Crystal	Space group	Case	Theory	Remark	Formation energy from the elements [eV per atom]
Sr6PdN	C2/m	-	r²SCAN+rVV10	-	-0.38
AgPdGaF6 (silver palladium gallium fluoride)	P4_2nm, #102	-	r2SCAN	-	-1.98
Sc4PtCu3	P4/mmm	-	r2SCAN	-	-0.55
Ce5Al intermetallic	P6/mmm, #191	-	r2SCAN	-	-0.13
CsRb2Tl3Cl6 (cesium rubidium thallium chloride)	C2/m, #12	-	r²SCAN+rVV10	-	-1.72
B11 AgZr	P4/nmm, #129	-	r2SCAN	-	-0.08
Zn2Sn2AsBiSb2	C2, #5	-	optPBE-vdW	-	-0.05
Ti4Zr2C3Sb3	C2/c, #15	-	r2SCAN	-	-0.80
Ca8InGa2 intermetallic	Immm, #71	-	r2SCAN	-	-0.30
PdGe3Te4	Imm2	-	r²SCAN+rVV10	-	-0.08
MnFeAlS4 (manganese iron aluminum sulfide)	P4_122, #91	-	r2SCAN	-	-0.94
Mn3Sn	P63/mmc	-	SCAN	-	-0.02
Pd2GaBi intermetallic	Pmmn, #59	-	r2SCAN	-	-0.42
AgZnRh4Sc2B	I4mm, #107	-	r²SCAN+rVV10	doubtful: it includes the strain energy of another functional's geometry	-0.69
Au7Mo2Te4	P-3	no spin	r²SCAN+rVV10	-	-0.05
AuScS2 (gold scandium sulfide)	R-3m, #166	-	r2SCAN	-	-1.40